- Mg2Pd2Al (Immm): DFT-r2SCAN absorption cross section per unit volume of a small sphere in water from 400 to 700 nm 23 μm²/μm³, absorption cross section per unit volume of a small sphere in water from 700 to 1350 nm 5.5 μm²/μm³
- Y3IrGa3Si2 (P-62m, #189): DFT-r2SCAN absorption cross section per unit volume of a small sphere in water from 400 to 700 nm 9.0 μm²/μm³, absorption cross section per unit volume of a small sphere in water from 700 to 1350 nm 2.8 μm²/μm³
- Ca2PdIn8 (P4/mmm, #123): DFT-r2SCAN absorption cross section per unit volume of a small sphere in water from 400 to 700 nm 12 μm²/μm³, absorption cross section per unit volume of a small sphere in water from 700 to 1350 nm 2.5 μm²/μm³
- TaH2 (Fm-3m): DFT-r2SCAN absorption cross section per unit volume of a small sphere in water from 400 to 700 nm 16 μm²/μm³, absorption cross section per unit volume of a small sphere in water from 700 to 1350 nm 7.2 μm²/μm³